- YAlTeO6 [No. 149], temperature: 300: DFT-r2SCAN lattice contribution to the thermal conductivity at 300 K, maximized over direction (Boltzmann equation, r2SCAN functional) 13.96 W m-1 K-1, isotopically pure average lattice thermal conductivity at 300 K (r2SCAN, BTE) 13.08 W m-1 K-1, four-phonon contribution to the total scattering rate of heat-carrying phonons at 300 K (BTE, r2SCAN) 2.5 %, cutoff MFP giving half of the total lattice thermal conductivity at 300 K by the BTE with the r2SCAN meta-GGA 47.1 nm, r2SCAN-BTE κl ∥ a at 300 K 13.96 W m-1 K-1, phonon thermal conductivity along b at 300 K from r²SCAN Boltzmann transport calculations 13.96 W m-1 K-1
- ZnBeO2 [No. 122], temperature: 300: DFT-r2SCAN lattice contribution to the thermal conductivity at 300 K, maximized over direction (Boltzmann equation, r2SCAN functional) 28.26 W m-1 K-1, isotopically pure average lattice thermal conductivity at 300 K (r2SCAN, BTE) 28.23 W m-1 K-1, four-phonon contribution to the total scattering rate of heat-carrying phonons at 300 K (BTE, r2SCAN) 4.2 %, cutoff MFP giving half of the total lattice thermal conductivity at 300 K by the BTE with the r2SCAN meta-GGA 156.2 nm, r2SCAN-BTE κl ∥ a at 300 K 28.26 W m-1 K-1, phonon thermal conductivity along b at 300 K from r²SCAN Boltzmann transport calculations 28.26 W m-1 K-1
- Li3VS4 [No. 121], temperature: 300, grain: 20: DFT-r2SCAN lattice contribution to the thermal conductivity at 300 K, maximized over direction (Boltzmann equation, r2SCAN functional) 4.67 W m-1 K-1, isotopically pure average lattice thermal conductivity at 300 K (r2SCAN, BTE) 4.49 W m-1 K-1, four-phonon contribution to the total scattering rate of heat-carrying phonons at 300 K (BTE, r2SCAN) 28.9 %, cutoff MFP giving half of the total lattice thermal conductivity at 300 K by the BTE with the r2SCAN meta-GGA 33.0 nm, r2SCAN-BTE κl ∥ a at 300 K 4.67 W m-1 K-1, phonon thermal conductivity along b at 300 K from r²SCAN Boltzmann transport calculations 4.67 W m-1 K-1
- Rb2SiAs2 [No. 72]: r2SCAN+rVV10 lattice contribution to the thermal conductivity at 300 K, maximized over direction (Boltzmann equation, r2SCAN functional) 2.60 W m-1 K-1
- Ag3Au3Ge10P12 [No. 5]: r2SCAN+rVV10 lattice contribution to the thermal conductivity at 300 K, maximized over direction (Boltzmann equation, r2SCAN functional) 0.58 W m-1 K-1
- PtSnSe [No. 198]: DFT-r2SCAN lattice contribution to the thermal conductivity at 300 K, maximized over direction (Boltzmann equation, r2SCAN functional) 10.08 W m-1 K-1
- Te5S [No. 5], temperature: 300: r2SCAN+rVV10 lattice contribution to the thermal conductivity at 300 K, maximized over direction (Boltzmann equation, r2SCAN functional) 1.83 W m-1 K-1, isotopically pure average lattice thermal conductivity at 300 K (r2SCAN, BTE) 1.21 W m-1 K-1, four-phonon contribution to the total scattering rate of heat-carrying phonons at 300 K (BTE, r2SCAN) 8.1 %, cutoff MFP giving half of the total lattice thermal conductivity at 300 K by the BTE with the r2SCAN meta-GGA 21.0 nm, r2SCAN-BTE κl ∥ a at 300 K 1.46 W m-1 K-1, phonon thermal conductivity along b at 300 K from r²SCAN Boltzmann transport calculations 0.82 W m-1 K-1
- SrCd2O3 [No. 63]: DFT-r2SCAN lattice contribution to the thermal conductivity at 300 K, maximized over direction (Boltzmann equation, r2SCAN functional) 8.36 W m-1 K-1
- Y2InGa3O9 [No. 185], temperature: 300: DFT-r2SCAN lattice contribution to the thermal conductivity at 300 K, maximized over direction (Boltzmann equation, r2SCAN functional) 12.98 W m-1 K-1, isotopically pure average lattice thermal conductivity at 300 K (r2SCAN, BTE) 10.66 W m-1 K-1, four-phonon contribution to the total scattering rate of heat-carrying phonons at 300 K (BTE, r2SCAN) 3.7 %, cutoff MFP giving half of the total lattice thermal conductivity at 300 K by the BTE with the r2SCAN meta-GGA 72.5 nm, r2SCAN-BTE κl ∥ a at 300 K 9.28 W m-1 K-1, phonon thermal conductivity along b at 300 K from r²SCAN Boltzmann transport calculations 9.28 W m-1 K-1
- Al4Rh2O9 [No. 12]: DFT-r2SCAN lattice contribution to the thermal conductivity at 300 K, maximized over direction (Boltzmann equation, r2SCAN functional) 40.63 W m-1 K-1
- Hf2IrCuSn2 [No. 115], temperature: 300: DFT-r2SCAN lattice contribution to the thermal conductivity at 300 K, maximized over direction (Boltzmann equation, r2SCAN functional) 11.85 W m-1 K-1, isotopically pure average lattice thermal conductivity at 300 K (r2SCAN, BTE) 11.39 W m-1 K-1, four-phonon contribution to the total scattering rate of heat-carrying phonons at 300 K (BTE, r2SCAN) 3.5 %, cutoff MFP giving half of the total lattice thermal conductivity at 300 K by the BTE with the r2SCAN meta-GGA 63.4 nm, r2SCAN-BTE κl ∥ a at 300 K 11.85 W m-1 K-1, phonon thermal conductivity along b at 300 K from r²SCAN Boltzmann transport calculations 11.85 W m-1 K-1
- K2SnTe3 [No. 64]: r2SCAN+rVV10 lattice contribution to the thermal conductivity at 300 K, maximized over direction (Boltzmann equation, r2SCAN functional) 0.71 W m-1 K-1